Computed values

BaAg2SiS4 (space group I222) by G0W0 from r2SCAN (with r2SCAN's spin-orbit coupling added) → calculated lowest direct G₀W₀ quasiparticle gap including SOC 2.63 eV, calculated offset of the smallest direct gap above the band gap in G0W0 with SOC 0.47 eV
β-(InxGa1−x)2O3 (x = 0.125)/β-Al0.75In0.5Ga0.75O3, coherently strained to (−201)-oriented β-Ga2O3 by a dielectric-dependent hybrid+SOC → ΔE_c (β-Al0.75In0.5Ga0.75O3 relative to β-In0.25Ga1.75O3) 0.247 eV, calculated bandgap of β-In0.25Ga1.75O3 4.871 eV, calculated bandgap of β-Al0.75In0.5Ga0.75O3 4.969 eV
Na2PdSe2 (space group Cmc21), (100) surface, 5.5 Å film by LDA (remark: doubtful: it includes the strain energy of another functional's geometry) → surface energy γ 0.95 J/m2
Ta5Si3 on a Si(111) substrate by r²SCAN → specific interfacial energy 1.37 J/m2
KRhSnO4 (space group Imma) by r2SCAN+SOC → spin splitting of the valence band 0.00 meV, valence-band spin-splitting coefficient α 0.00 eV Å, CB spin splitting 0.00 meV, spin-splitting coefficient α_CB 0.00 eV Å
Ag8CuSn2 (space group C2/m) by HSEsol → volume 17.3 A^3/atom
Sc2CoZn (space group Cmcm) by r2SCAN+SOC → local orbital moment on Co for spin quantisation along the c axis 0.052 μ_B, Co orbital magnetic moment (spin quantization axis along b) 0.051 μ_B
Na5B2P3O13 (space group P2_1) by r²SCAN → density ρ 2.71 g/cm3; vs measured: density = 2.68 g/cm³
Hf2PdCu3Al2 (space group P-4m2) by r²SCAN → Hf–Cu nearest-neighbor distance 2.67 Å, Cu–Al nearest-neighbor distance 2.68 Å, Pd–Al nearest-neighbor distance 2.71 Å
NiRhP (space group P4/nmm) by r²SCAN → % change in a per 1% change in cell volume 0.41, Δc/c (%) per 1% ΔV/V 0.18
MgAlGaO4 (space group Imma) by SevenNet-l3i5 (machine-learned potential) → shear modulus (VRH average) 81.45 GPa, Hill-averaged Young's modulus 210.9 GPa, E_mix (ref. MgAl2O4 and MgGa2O4, both Fd-3m) 9.145 meV per atom, Hill-averaged Poisson ratio 0.294, longitudinal sound speed in the polycrystalline material 8.089 km s⁻¹, transverse acoustic velocity v_T in polycrystalline form 4.366 km s⁻¹
ordered Mg0.5Hg0.25Cd0.25S (space group I-42m) by HSE06 → calculated E_g^dir 2.58 eV, calculated band gap in the presence of spin-orbit coupling 2.56 eV
ScHf3N4(31-1) (space group C2/m) by r²SCAN → work function Φ 1.93 eV
alpha-Al2O3 (space group R-3c), N on O's site next to a vacancy of O by HSE06 → total magnetic moment in charge state +4 1 μ_B, total magnetic moment in charge state +3 0 μ_B, total magnetic moment in charge state +2 1 μ_B, total magnetic moment in charge state +1 0 μ_B, total magnetic moment in charge state 0 1 μ_B, total magnetic moment in charge state -1 0 μ_B
FrNa2LiCu2P2 (space group C2/m), at 4 GPa by r²SCAN → strong-absorption edge at α = 10 × 10⁴ cm⁻¹ 1.560 eV, reflectivity R(λ = 589 nm) 30.98 %, refractive index n (λ = 589 nm) 3.243, optical constant k at λ = 589 nm 0.890, refractive index n (λ = 193 nm) 1.259, optical constant k at λ = 193 nm 1.454
In5Te6 (space group C2/m) by r²SCAN → near-Fermi-level density of states (DOS, window half-width ≈ 0.4 eV) 0.296 states/eV per atom, shear modulus (VRH average) 21.81 GPa, Hill-averaged Young's modulus 55.34 GPa, Hill-averaged Poisson ratio 0.269, longitudinal sound speed in the polycrystalline material 3.258 km s⁻¹, transverse acoustic velocity v_T in polycrystalline form 1.832 km s⁻¹